Task: estimate the r2SCAN result for orthorhombic Rb₃LiSi₄ in Pnma.
Answer: electron density of states mass 0.66 m_e, effective density of conduction states at 300 K 1.3e+19 per cm³, distance to the next conduction band 0.00 eV, hole mass 1.6 m_e, hole density of states mass 3.0 m_e and effective density of valence states at 300 K 1.3e+20 per cm³

Task: estimate the r2SCAN+rVV10 result for orthorhombic UBrCl₂ in Cmcm.
Answer: net magnetic moment 0.00 μB/atom

Task: estimate the r2SCAN result for tetragonal MgPd₅P in P4/mmm.
Answer: thermal pressure at 300 K (a) 5.5 MPa/K, thermal pressure at 300 K (b) 5.5 MPa/K and thermal pressure at 300 K (c) 5.2 MPa/K

Task: estimate the r2SCAN result for cubic LiHf₆N₈ in Fm-3m.
Answer: bulk modulus 255 GPa

Task: estimate the r2SCAN with spin–orbit coupling result for BaLaCuTeS2 in Cmcm.
Answer: r2SCAN gap with the coupling 1.18 eV

Task: estimate the r2SCAN+rVV10 shifted to the HSE06 gap result for C8H5KO4 in Pca21.
Answer: refractive index at long wavelengths 1.71, electronic permittivity 2.91, refractive index at 589 nm 1.74, birefringence at long wavelengths 0.207, birefringence at 589 nm 0.231 and Abbe number 26

Task: estimate the PET-MAD-S 1.6 (machine-learned potential) result for monoclinic Cu₂CdPbS₂Se₂ in C2 (+1.2% shear strain between [010] and [100]).
Answer: lowest optical phonon at the zone centre (negative if imaginary) 55.05 cm⁻¹

Q: What does PBEsol give for rhombohedral ScZn₃GaO₆ in R3m?
A: The mean electron effective mass is 0.28 m_e.

Task: estimate the r2SCAN+rVV10 result for amorphous Si₄₆C₄₆H₈ (2.660 g/cc) (remark: a learned potential made the glass).
Answer: harmonic heat capacity (500 K) 1.05 J/(g K) and harmonic heat capacity (600 K) 1.12 J/(g K)

Q: What does r2SCAN give for 193Ir Mössbauer spectroscopy of orthorhombic Mo₂IrPd in Pmm2?
A: The isomer shift against Ir metal (Ir) is 1.15 mm/s.

Task: estimate the r2SCAN shifted to the HSE06 gap result for monoclinic Ag₂MnCr₂S₆ in C2/m.
Answer: computed onset above band gap 0.27 eV, onset of direct absorption at 10 per μm 1.72 eV, direct absorption at 589 nm 20 per μm and efficiency of an ideal solar cell 0.5 μm thick by direct absorption 25.4 %

Task: estimate the PBE0 result for a defect pair of substitutional yttrium on the calcium site and substitutional yttrium on the calcium site (Y(Ca)–Y(Ca)) in α-calcium fluoride (remark: the host may rearrange around Y_Ca–Y_Ca(-1); the host may rearrange around Y_Ca–Y_Ca(-2)).
Answer: transition level above valence band (-1/-2) 9.80 eV

Task: estimate the r2SCAN+rVV10 and r2SCAN result for tetragonal MgBeTe₂ in P-4m2.
Answer: hole Frohlich coupling 0.664, hole polaron binding 29 meV, hole polaron mass 0.62 m_e and mean longitudinal polar phonon 44 meV

Task: estimate the HISS result for tetragonal Zr₂InAl in P4/mmm (remark: without LO-TO splitting).
Answer: highest zone-center phonon frequency 309 cm-1

Task: estimate the DD-RSH-CAM result for a nitrogen monovacancy (V(N)) in chalcopyrite GaAlN₂.
Answer: transition level above valence band (+3/+2) 0.99 eV, transition level below conduction band (+3/+2) 3.87 eV, transition level above valence band (+2/+1) 1.15 eV, transition level below conduction band (+2/+1) 3.72 eV, transition level above valence band (+1/0) 4.10 eV and transition level below conduction band (+1/0) 0.77 eV

Task: estimate the r2SCAN+D4 result for monoclinic Mg₂AgInS₄ in Cm (remark: doubtful).
Answer: hole mass (harmonic mean over directions) 0.934 m_e

Q: What does r2SCAN give for orthorhombic MoCr₂Ir₅ in Fmm2?
A: The sizes of spin moments (with spin-orbit coupling, Cr) is 2.50 μB.

Q: What does r2SCAN+rVV10 give for Fm-3m SrSe(100) on Pmn21 Te2SO7(010)?
A: The work of separation is 0.232 J/m², the shortest distance across is 2.58 Å and the interface dipole is -0.0287 eV.

Task: estimate the r2SCAN result for a (110)-oriented surface of tetragonal CaN₂ (calcium diazenide) in I4/mmm (outermost layer CaN₂, subsurface CaN₂).
Answer: surface energy 0.47 J/m2

Q: What does r2SCAN give for monoclinic Sr₂LuOsO₆ in P2₁/c?
A: The mean electron effective mass is 0.88 m_e.

Q: What does r2SCAN give for Ti2MnIr2AuAl2 in P-4m2?
A: The permittivity at 633 nm (ε1) is 16 and the permittivity at 633 nm (ε2) is 20.

Task: estimate the HSE06 result for LiGeBiS3 in P3m1.
Answer: volume 21.2 Å³/atom

Q: What does HSE06 give for rhombohedral SrRh₆Se₈ in R-3?
A: The computed band gap is 0.00 eV.

Task: estimate the r2SCAN+rVV10 result for monoclinic Hg₂O(NO₃) in P2₁/c.
Answer: elastic constant (C11) 77.3 GPa, elastic constant (C12) 46.3 GPa, elastic constant (C13) 41.2 GPa, elastic constant (C22) 80.9 GPa, elastic constant (C23) 42.8 GPa and elastic constant (C33) 48.5 GPa

Q: What does r2SCAN give for alpha-lithium oxide?
A: The formation energy is -1.98 eV/atom.
When it is measured, the formation enthalpy is -594 kJ/mol (298 K).

Q: What does r2SCAN give for monoclinic CsKAuSb in P2₁/m (at 2 GPa)?
A: The lowest optical phonon at the zone centre (negative if imaginary) is 39.65 cm⁻¹.

Task: estimate the r2SCAN+rVV10 result for monoclinic CPONCl₂ in P2₁/c.
Answer: electron density of states mass 4.5 m_e, effective density of conduction states at 300 K 2.4e+20 per cm³, distance to the next conduction band 0.09 eV, hole mass 2.5 m_e, hole density of states mass 2.8 m_e and effective density of valence states at 300 K 1.2e+20 per cm³

Q: What does r2SCAN give for orthorhombic Zr₃Ti₃Au₂ in Pmm2?
A: The formation energy is -0.34 eV/atom.

Q: What does r2SCAN with HSE06 band edges give for substitutional vanadium on the zinc site in wurtzite zinc oxide in P6₃mc (in the growth that favours it most) (remark: further charges may be stable)?
A: The formation energy with Fermi level at valence band top (charge +3) is -4.38 eV and the formation energy with Fermi level at valence band top (charge +2) is -3.36 eV.

Q: What does r2SCAN+rVV10 give for C7H6CoN4 in C2/c?
A: The bulk modulus is 20 GPa.

Q: What does r2SCAN give for NbNi15Sb4 in P4/mmm?
A: The net spin moment (with spin-orbit coupling) is 1.64 μB per formula unit.

Task: estimate the r2SCAN with HSE06 band edges result for substitutional thulium on the barium site (Tm(Ba)) in rhombohedral BaZr₄(PO₄)₆ in R-3 (in the growth that favours it most).
Answer: formation energy with Fermi level at valence band top (charge +1) -1.58 eV, formation energy with Fermi level at valence band top (charge 0) 3.79 eV and formation energy with Fermi level at valence band top (charge -1) 9.71 eV